Simulation summary

According to DFT (r2SCAN), MgTa2O6 (space group R3) has a conventional cell volume (hexagonal axes) of 326.4 Å³ and a number of atoms in the cell of 27.